Compound; Method; Remark; Result
PbS(100)/GaP(110); r2SCAN+rVV10; -; "W_sep 0.444 J m-2; shortest interatomic distance across the interface 2.33 Å; interface dipole potential -0.690 eV"
Cr(110)/KCl(001) (rock salt type); r2SCAN+rVV10; this method failed a lab check: a work of adhesion's change between two substrates; "W_sep 0.42 J m-2; min(W_sep, 2γ_metal) 0.42 J m-2; contact angle θ 150 °"
AlN(10-10)/K2PtS2(011); r2SCAN+rVV10; -; "W_sep 0.680 J m-2; shortest interatomic distance across the interface 2.52 Å; interface dipole potential 2.08 eV"
OsP2(101)/LaSeF(10-10); r2SCAN+rVV10; -; "W_sep 0.56 J m-2; shortest interatomic distance across the interface 2.16 Å; interface dipole potential 0.69 eV"